{"formula": "ZnS", "sg": "No. 186", "xc": "r2SCAN meta-GGA", "energy above hull [meV/atom]": 0.0, "cohesive energy [eV/atom]": 3.19, "density [g/cm³]": 4.13, "measured": "ZnS (phase not stated): cohesive energy 615.51 kJ/mol (atomisation enthalpy at 298 K); ZnS (β, hexagonal 6mm, P63mc): density 4.1 g/cm³ (single crystal)"}
{"formula": "Zn(AsF₆)₂", "sg": "No. 2", "xc": "r2SCAN+rVV10", "energy above hull [meV/atom]": 0.0, "cohesive energy [eV/atom]": 3.60, "density [g/cm³]": 4.19}
{"formula": "SrAuScTe₃", "sg": "No. 63", "xc": "r2SCAN+rVV10", "energy above hull [meV/atom]": 54, "cohesive energy [eV/atom]": 4.16, "density [g/cm³]": 6.91, "formation energy with spin-orbit coupling [eV/atom]": -1.235}
{"formula": "MgVO₂", "sg": "No. 227", "xc": "r2SCAN+U", "energy above hull [meV/atom]": 3, "density [g/cm³]": 4.60}
{"formula": "Na₂LiNi₃O₆", "sg": "No. 2", "xc": "r2SCAN+U", "energy above hull [meV/atom]": 20, "density [g/cm³]": 4.78}
{"formula": "C18H9F4NO2", "sg": "P-1", "xc": "r2SCAN+rVV10", "energy above hull [meV/atom]": 424, "cohesive energy [eV/atom]": 5.33, "density [g/cm³]": 1.68}
{"formula": "PbY2O4", "sg": "Fd-3m", "xc": "r2SCAN meta-GGA", "energy above hull [meV/atom]": 96, "cohesive energy [eV/atom]": 6.23, "density [g/cm³]": 6.33, "formation energy with spin-orbit coupling [eV/atom]": -2.984}
{"formula": "LiAgAl₂Se₄", "sg": "No. 82", "xc": "r2SCAN meta-GGA", "energy above hull [meV/atom]": 0.0, "cohesive energy [eV/atom]": 3.72, "density [g/cm³]": 4.21}
{"formula": "BiCu₂AlSe₄", "sg": "No. 121", "xc": "r2SCAN+rVV10", "energy above hull [meV/atom]": 87, "cohesive energy [eV/atom]": 3.62, "density [g/cm³]": 5.84, "formation energy with spin-orbit coupling [eV/atom]": -0.423}
{"formula": "double perovskite La₂NiPtO₆", "xc": "r2SCAN+U", "energy above hull [meV/atom]": 0.0, "density [g/cm³]": 8.34, "formation energy with spin-orbit coupling [eV/atom]": -2.474}
{"formula": "C₁₈H₁₈N₂O", "sg": "No. 2", "xc": "r2SCAN+rVV10", "energy above hull [meV/atom]": 170, "cohesive energy [eV/atom]": 5.03, "density [g/cm³]": 1.33}
{"formula": "Rb₂Ag₂UTe₄", "sg": "No. 12", "xc": "r2SCAN+rVV10", "energy above hull [meV/atom]": 0.0, "cohesive energy [eV/atom]": 3.58, "density [g/cm³]": 6.33, "formation energy with spin-orbit coupling [eV/atom]": -0.908}